Computed values

Calculations on ScZn4Ga in P6/mmm with DFT (r2SCAN) yield a states at the Fermi level of 0.34 per eV per atom.

Calculations on Mg6AuIn2 in P-62m with DFT (r2SCAN) yield an interband ε2 (3 eV) of 8.5 and an interband ε2 (5 eV) of 1.7.

Calculations on GaNbO4 in I41md with hybrid DFT (HSE06) yield a computed band gap of 3.45 eV.

Calculations on AlIn3NP3 in Cm with PET-OMat-S (machine-learned potential) yield an energy of formation of -0.26 eV per atom.

Calculations on MgZr4S8 in C2/m with DFT (r2SCAN) yield a unscreened plasma energy of free electrons of 2.98 eV, a least unscreened plasma energy over polarisations of 0.76 eV, a lowest plasmon of 1.36 eV, a width of clear window above plasmon of 0.90 eV, a sunlight absorbed by an opaque piece of 67 % and a daylight through a 10 nm film of 70 %.

With r2SCAN+rVV10 with HSE06 band edges, we obtain for the monoclinic SrNb2O6 (101)/hexagonal WSe2 (0001) heterointerface a valence offset (film less substrate) of -2.99 eV and a conduction offset (film less substrate) of 0.103 eV.

With DFT (r2SCAN), we obtain for Mg2AgIn3 in Pmm2, #25 an interband ε2 (0.5 eV) of 159, an interband ε2 (0.75 eV) of 64, an interband ε2 (1 eV) of 39, an interband ε2 (1.25 eV) of 27, an interband ε2 (1.5 eV) of 21 and an interband ε2 (2 eV) of 14.

With r2SCAN+U, we obtain for LiTl2MoF6 in Fm-3m a Curie Weiss temperature of -0.69 K.

Calculations on Sc6Ni2Ga in Immm, #71 with DFT (r2SCAN) yield an interband ε2 (3 eV) of 12 and an interband ε2 (5 eV) of 6.9.

With r2SCAN shifted to the HSE06 gap, we obtain for Pb2(CO3)Br2 in P4/mbm, #127 a refractive index at long wavelengths of 2.18, an electronic permittivity of 4.77, a refractive index at 589 nm of 2.28, a birefringence at long wavelengths of 0.041, a birefringence at 589 nm of 0.059 and a Abbe number of 17.

Calculations on the ZrSnS4(110) surface in Imma, #74 (10.3 Å film) with rSCAN yield a surface electron affinity of 5.14 eV.

With DFT (r2SCAN), we obtain for CoNiRhIr in R3m, #160 an electrons per atom (filled shells, Co 3d) of 7.7, a band centre from the Fermi level (filled shells, Co 3d) of -2.95 eV, an electrons per atom (filled shells, Ni 3d) of 8.7, a band centre from the Fermi level (filled shells, Ni 3d) of -2.36 eV, an electrons per atom (filled shells, Rh 4d) of 8.2 and a band centre from the Fermi level (filled shells, Rh 4d) of -3.13 eV.

With hybrid DFT (HSE06), we obtain for SnPbC3Si3 in Pm, #6 a density of states within about 0.4 eV of the Fermi level of 0.172 states/eV per atom, a shear modulus (Hill average) of 29.13 GPa, a Young's modulus (Hill average) of 72.85 GPa, a highest zone-centre vibration of the computed cell of 894.0 cm⁻¹, a Poisson's ratio (Hill average) of 0.250 and a longitudinal speed of sound in a polycrystal of 3.857 km/s.

Calculations on Cs2Hg2S3 in C2/m, #12 with HLE17 yield a mean electron mass of 0.41 electron masses.

With PET-OMat-S (machine-learned potential), we obtain for La2Pd2SiAs in P-6m2, #187 (at 2 GPa) (remark: without LO-TO splitting) a top optical phonon of 274 cm⁻¹.

With SevenNet-0 (machine-learned potential), we obtain for Ag3In2GaTe6 in C2, #5 a volume of 34.0 Å³ per atom.

With DFT (r2SCAN), we obtain for Mg3Ag2Au2 in C2/m, #12 a unscreened plasma energy of free electrons of 7.92 eV, a least unscreened plasma energy over polarisations of 7.63 eV, a lowest plasmon of 7.84 eV, a plasmonic quality −ε1/ε2 at 633 nm of 1.2, a sunlight absorbed by an opaque piece of 17 % and a daylight through a 10 nm film of 28 %.

With DFT (PBEsol), we obtain for LiTiRuBi in F-43m, #216 a lowest optical phonon at the zone centre (negative if imaginary) of 171.2 cm⁻¹ and a birefringence (extraordinary less ordinary index) of 0.000.

Calculations on C15H19BBr2Fe in P-1 with r2SCAN+rVV10 yield a mean Bader charge (Fe) of 0.83 e, a mean Bader charge (B) of 1.87 e, a mean Bader charge (C) of -0.14 e, a mean Bader charge (H) of 0.03 e and a mean Bader charge (Br) of -0.62 e.

With derived from HSE06, and from the study of a defect (r2SCAN, against HSE06's band edges, with one trapped carrier's self-interaction removed), we obtain for the Al_Ti defect in CsTlTi2O5 in Cm, #8 a distance of the dopant's acceptor level from the nearer band edge of 1.31 eV.

Calculations on β-PbO with r2SCAN+rVV10 yield an energy of formation of -1.27 eV per atom. In the lab, it shows a formation enthalpy of -218 kJ/mol (298 K, yellow form).

With r2SCAN+U, we obtain for NaTlUF6 in P-31c an other spins edge below the valence band top of 2.61 eV and an other spins edge above the conduction band bottom of 0.59 eV.

Calculations on K3TlCe2S6 in C2/m with r2SCAN+rVV10 yield a volume of 27.7 Å³ per atom.

With r2SCAN+SOC, we obtain for valence-band holes in Be2GeSiAs4 in I-4, #82 (remark: The undoped crystal's own electrons and holes change the coefficient by 10 μV/K or more up to 10¹⁸ per cm³ at 900 K, and the second set's often at heavier doping and lower temperature too. Those values hang on the gap, and on giving electrons and holes the same relaxation time. r2SCAN usually makes a gap too narrow. HSE06 gives these bands a gap of 1.15 eV) a Seebeck coefficient at 900 K (doping 1e+18 per cm³) of 513 μV/K, a Seebeck coefficient at 900 K (doping 1e+19 per cm³) of 430 μV/K, a Seebeck coefficient at 900 K (doping 1e+20 per cm³) of 245 μV/K and a Seebeck coefficient at 900 K (doping 1e+21 per cm³) of 102 μV/K.

With DFT (r2SCAN), we obtain for UIrPt4 in F-43m, #216 a colour CIELAB (L*) of 84, a colour CIELAB (a*) of 0.00, a colour CIELAB (b*) of 2 and a colour CIELAB (C*) of 2.

Calculations on V6W in R-3, #148 (on the lattice of Ta6W) with DFT (r2SCAN) yield a density of states within about 0.2 eV of the Fermi level of 1.979 states/eV per atom.

With DFT (r2SCAN), we obtain for La2Ga in Pnma an electrons per atom (filled shells, Ga 4p) of 2.1 and a band centre from the Fermi level (filled shells, Ga 4p) of -1.43 eV.

With DFT (r2SCAN), we obtain for Na4Al3Si3O12 in P-43n, #218 (at 300 K) a lattice thermal conductivity of 4.1 W/(m K), an isotopically pure lattice thermal conductivity of 4.1 W/(m K), a lattice thermal conductivity in 100 nm grains of 2.6 W/(m K), a lattice thermal diffusivity of 2.3 mm²/s, an isochoric heat capacity of 1.78 MJ/(m³ K) and a heat capacity weighted anharmonic linewidth percent of frequency of 2.5.

Calculations on an atomically thin sheet of PbSnS2 in P21/c, #14 (3 layers) with rVV10 yield a computed smallest direct gap of 1.281 eV.

With DFT (r2SCAN), we obtain for V4WS8 in P63/mmc, #194 an elastic constant (C11) of 176 GPa, an elastic constant (C12) of 31.5 GPa, an elastic constant (C13) of 42.6 GPa, an elastic constant (C33) of 181 GPa and an elastic constant (C44) of 65.6 GPa.

With r2SCAN+rVV10, we obtain for GdSbTe3 in R3m, #160 an energy above hull of 36 meV/atom, a cohesive energy of 3.77 eV/atom, a density of 6.52 g/cm³ and a formation energy with spin-orbit coupling of -0.845 eV/atom.

With r2SCAN+SOC, we obtain for mobile electrons in antifluorite Mg2Pb (remark: The undoped crystal's own electrons and holes change the coefficient by 10 μV/K or more up to 10²⁰ per cm³ at 300 K, up to 10²⁰ at 600 K and up to 10²⁰ at 900 K, and the second set's often at heavier doping and lower temperature too. Those values hang on the overlap, and on giving electrons and holes the same relaxation time. r2SCAN can close a real gap. HSE06 gives these bands no gap) a Seebeck coefficient at 600 K (doping 1e+18 per cm³) of -76 μV/K, a Seebeck coefficient at 600 K (doping 1e+19 per cm³) of -80 μV/K, a Seebeck coefficient at 600 K (doping 1e+20 per cm³) of -103 μV/K and a Seebeck coefficient at 600 K (doping 1e+21 per cm³) of -80 μV/K.